crystal & space group & functional & energy above the convex hull [meV atom⁻¹] & cohesive energy [eV/atom] & density of states at the Fermi level [per eV per atom] & bare electronic specific heat coefficient γ [mJ/(mol K²)] & ρ [g/cm3] & spin-orbit-corrected formation energy per atom [eV/atom] \\
\hline
Tl2RhF8 & C2/m & DFT-r2SCAN & 70 & 3.39 & 0.22 & 5.6 & 7.25 & -1.850 \\